Computed values

Ta₄RhIr₃ (space group #47)
functional: r2SCAN meta-GGA
bulk modulus: 285 GPa

In₂CO (space group #122)
functional: GGA-PBEsol
lowest optical phonon at the zone centre (negative if imaginary): 97.48 cm⁻¹